DFT results

HSE predicts that Bi incorporated on the Pb sublattice (Bi_{Pb}) in palmierite (potassium lead sulfate) has a (0/+) CTL above the VBM of 4.14 eV, a donor ionization energy (0/+) of 1.93 eV, an acceptor ionization energy (-/0) of 4.68 eV and a (-/0) CTL below the CBM of 1.38 eV.